Simulation summary

formula; symmetry; method; result
Cs2MgS2; Ibam; r2SCAN+rVV10 shifted to the HSE06 gap; "index of refraction for a-polarized light (589 nm) 1.95; n (E ∥ b, λ = 589 nm) 1.94; refractive index at 589 nm for light polarized along c 1.96"
C10H2Cl4F3NO2; P-1; r2SCAN+rVV10 shifted to the HSE06 gap; "refractive index n at 48° from [100] (λ = 589 nm) 1.51; real part of the refractive index at 589 nm with the electric field 28° off the b axis 2.02; principal refractive index at 589 nm (axis inclined 34° to c) 2.07"
Sn2TeS; Pmc2_1; r2SCAN+rVV10 shifted to the HSE06 gap; "index of refraction for a-polarized light (589 nm) 5.54; n (E ∥ b, λ = 589 nm) 6.01; refractive index at 589 nm for light polarized along c 4.39"
Rb2GeTeSe2; C2/m; r2SCAN+rVV10 shifted to the HSE06 gap; "n (E ∥ b, λ = 589 nm) 2.18; refractive index n at 49° from [100] (λ = 589 nm) 2.32; principal refractive index at 589 nm (axis inclined 14° to c) 2.55"
NaSbBr4; C2/c; r2SCAN+rVV10 shifted to the HSE06 gap; "n (E ∥ b, λ = 589 nm) 2.19; index of refraction for a-polarized light (589 nm) 2.24; n(589 nm, E ⊥ ab) 2.32"
Sn4GeTe4Se; R3m; r2SCAN+rVV10 shifted to the HSE06 gap; "ordinary-ray index of refraction at a wavelength of 589 nm 5.15; refractive index at 589 nm for light polarized along c 5.87"
La3AuO6; P2/m; r2SCAN shifted to the HSE06 gap; "refractive index n at 43° from [100] (λ = 589 nm) 2.04; principal refractive index at 589 nm (axis inclined 28° to c) 2.25; n (E ∥ b, λ = 589 nm) 2.29"
Rb2YGaCl6; R-3; r2SCAN+rVV10 shifted to the HSE06 gap; "ordinary-ray index of refraction at a wavelength of 589 nm 1.81; refractive index at 589 nm for light polarized along c 1.78"
AlHS; Pnnm; r2SCAN+rVV10 shifted to the HSE06 gap; "index of refraction for a-polarized light (589 nm) 2.08; n (E ∥ b, λ = 589 nm) 2.06; refractive index at 589 nm for light polarized along c 2.13"
Cs2RbPdO2; Pnnm; r2SCAN+rVV10 shifted to the HSE06 gap; "index of refraction for a-polarized light (589 nm) 1.74; n (E ∥ b, λ = 589 nm) 2.07; refractive index at 589 nm for light polarized along c 1.88"
RbAgPdCl6; P312; r2SCAN+rVV10 shifted to the HSE06 gap; "ordinary-ray index of refraction at a wavelength of 589 nm 0.46; refractive index at 589 nm for light polarized along c 1.92"
double perovskite NiMnSc2O6; -; r2SCAN+U shifted to the HSE06 gap; "principal refractive index at 589 nm (axis inclined 11° to c) 2.41; refractive index n at 23° from [100] (λ = 589 nm) 2.46; n (E ∥ b, λ = 589 nm) 2.50"